Computed values

| formula | space group | method | result |
|---|---|---|---|
| Sc4 Sn1 Zn3 | R$\bar{3}$m, #166 | r²SCAN | N(E$_{F}$) including spin-orbit coupling 0.67 per eV per atom |
| Cr1 Pd1 Pt2 | P4/mmm, #123 | r2SCAN with spin–orbit coupling | m$_{orb}$(Cr) for M ∥ a 0.096 Bohr magnetons |
| Ba1 Cd2 P2 | P$\bar{3}$m1, #164 | r2SCAN+rVV10 | rigidity modulus 36 GPa; Young's modulus (Y) 89 GPa |
| Ni5 Pt7 | Pmm2, #25 | r²SCAN | N(E$_{F}$) including spin-orbit coupling 0.67 per eV per atom; SOC-corrected cohesive energy 4.99 eV/atom |